Simulation summary

Ti2AsN (space group R3m) was studied in DFT (r2SCAN), where its V_zz(As) equals -7.35 ×10²¹ V/m², its As quadrupolar asymmetry parameter η_Q equals 0.00, its abs(C_Q) for As equals 55.2 MHz, its highest NQR transition frequency for As equals 27.6 MHz, its V_zz(N) equals -0.52 ×10²¹ V/m² and its N quadrupolar asymmetry parameter η_Q equals 0.00.

Within r2SCAN+rVV10, Rb2NbI4Cl2 (space group #12) is found to have a V_zz(Cl) of 5.80 ×10²¹ V/m², a Cl quadrupolar asymmetry parameter η_Q of 0.24, an abs(C_Q) for Cl of 11.5 MHz and a highest NQR transition frequency for Cl of 5.78 MHz.

Within DFT (r2SCAN), LaPdZn4 (space group #51) is found to have a V_zz(La) of -4.55 ×10²¹ V/m², a La quadrupolar asymmetry parameter η_Q of 0.58, an abs(C_Q) for La of 22.6 MHz, a highest NQR transition frequency for La of 4.68 MHz, a V_zz(Pd) of 10.3 ×10²¹ V/m² and a Pd quadrupolar asymmetry parameter η_Q of 0.40.

Within DFT (r2SCAN), Li2AlB5O10 (space group #14) is found to have a V_zz(Al) of -1.00 ×10²¹ V/m², an Al quadrupolar asymmetry parameter η_Q of 0.35, an abs(C_Q) for Al of 3.53 MHz and a highest NQR transition frequency for Al of 1.04 MHz.

SrCdAsI (space group #166) was studied in r2SCAN+rVV10, where its V_zz(Sr) equals -0.099 ×10²¹ V/m², its Sr quadrupolar asymmetry parameter η_Q equals 0.00, its abs(C_Q) for Sr equals 0.727 MHz, its highest NQR transition frequency for Sr equals 0.121 MHz, its V_zz(Cd) equals 0.72 ×10²¹ V/m² and its Cd quadrupolar asymmetry parameter η_Q equals 0.00.

Ca5Ag4Ga (space group #123) was studied in DFT (r2SCAN), where its V_zz(Ga) equals -4.61 ×10²¹ V/m², its Ga quadrupolar asymmetry parameter η_Q equals 0.00, its abs(C_Q) for Ga equals 19.1 MHz and its highest NQR transition frequency for Ga equals 9.53 MHz.

Mg2NiIr (space group #123) was studied in DFT (r2SCAN), where its V_zz(Mg) equals 1.41 ×10²¹ V/m², its Mg quadrupolar asymmetry parameter η_Q equals 0.65, its abs(C_Q) for Mg equals 6.77 MHz, its highest NQR transition frequency for Mg equals 1.90 MHz, its V_zz(Ni) equals 1.61 ×10²¹ V/m² and its Ni quadrupolar asymmetry parameter η_Q equals 0.02.

Within r2SCAN+rVV10, C18H18N4O10S2 (space group #2) is found to have a V_zz(S) of 0.47 ×10²¹ V/m², a S quadrupolar asymmetry parameter η_Q of 0.67, an abs(C_Q) for S of 0.789 MHz and a highest NQR transition frequency for S of 0.423 MHz.

Within r2SCAN+U, FrV(SO4)2 (space group #147) is found to have a V_zz(S) of -2.76 ×10²¹ V/m², a S quadrupolar asymmetry parameter η_Q of 0.00, an abs(C_Q) for S of 4.63 MHz and a highest NQR transition frequency for S of 2.32 MHz.

Within r2SCAN+rVV10, C12H12CrO6 (space group #146) is found to have a V_zz(Cr) of 4.08 ×10²¹ V/m², a Cr quadrupolar asymmetry parameter η_Q of 0.00, an abs(C_Q) for Cr of 14.8 MHz and a highest NQR transition frequency for Cr of 7.40 MHz.

Sr2H3Br (space group #164) was studied in DFT (r2SCAN), where its V_zz(Sr) equals 4.39 ×10²¹ V/m², its Sr quadrupolar asymmetry parameter η_Q equals 0.00, its abs(C_Q) for Sr equals 32.4 MHz, its highest NQR transition frequency for Sr equals 5.39 MHz, its V_zz(Br) equals 2.54 ×10²¹ V/m² and its Br quadrupolar asymmetry parameter η_Q equals 0.00.

Within DFT (r2SCAN), La3MgIn2 (space group #164) is found to have a V_zz(Mg) of -0.03 ×10²¹ V/m².

Within r2SCAN+U, RbPbMoF6 (space group #74) is found to have a V_zz(Mo) of 10.6 ×10²¹ V/m², a Mo quadrupolar asymmetry parameter η_Q of 0.08, an abs(C_Q) for Mo of 5.65 MHz and a highest NQR transition frequency for Mo of 1.69 MHz.

Ta3IrAl2C (space group Fd-3m) was studied in DFT (r2SCAN), where its V_zz(Ta) equals -18.0 ×10²¹ V/m², its abs(C_Q) for Ta equals 1378 MHz, its highest NQR transition frequency for Ta equals 291 MHz, its V_zz(Al) equals 0.70 ×10²¹ V/m² and its Al quadrupolar asymmetry parameter η_Q equals 0.00.

La8NiAu2 (space group #12) was studied in DFT (r2SCAN), where its V_zz(Ni) equals 1.96 ×10²¹ V/m², its Ni quadrupolar asymmetry parameter η_Q equals 0.47, its abs(C_Q) for Ni equals 7.66 MHz and its highest NQR transition frequency for Ni equals 3.97 MHz.

PbBiSbO6 (space group #163) was studied in DFT (r2SCAN), where its V_zz(Pb) equals 19.0 ×10²¹ V/m², its Pb quadrupolar asymmetry parameter η_Q equals 0.00, its V_zz(Bi) equals -4.36 ×10²¹ V/m², its Bi quadrupolar asymmetry parameter η_Q equals 0.00, its abs(C_Q) for Bi equals 44.5 MHz and its highest NQR transition frequency for Bi equals 7.42 MHz.